DFT results

[r2SCAN with spin–orbit coupling] BaSrGe (Pnma) (remark: The undoped crystal's own electrons and holes change the coefficient by 10 μV/K or more up to 10¹⁸ per cm³ at 300 K, up to 10¹⁹ at 600 K and up to 10²⁰ at 900 K, and the second set's often at heavier doping and lower temperature too. Those values, of which some even have their sign reversed, hang on the gap, and on giving electrons and holes the same relaxation time. r2SCAN usually makes a gap too narrow. HSE06 gives these bands a gap of 0.36 eV): undoped conductivity σ along lattice vector c divided by scattering time τ at 300 K = 0.0089 ×10¹⁸ per Ω m s, undoped conductivity σ along lattice vector c divided by scattering time τ at 600 K = 0.17 ×10¹⁸ per Ω m s, undoped conductivity σ along lattice vector c divided by scattering time τ at 900 K = 0.60 ×10¹⁸ per Ω m s
[r2SCAN] tetragonal BaSmCuO2(BO3) (#100): V/N = 12.5 Å^3/atom
[r2SCAN+U] monoclinic Na4CoTeO6 (#13), T/K = 600: a-axis phonon thermal conductivity κ_ph = 1.8 W/(m·K), κ_L,b = 1.5 W/(m·K), lattice thermal conductivity along the c axis = 2.2 W/(m·K)
[r2SCAN] Sr8PtIn2 (C2/m): mean net atomic charge of Sr from Bader analysis = 1.09 e, mean net atomic charge of Pt from Bader analysis = -3.13 e, mean net atomic charge of In from Bader analysis = -2.78 e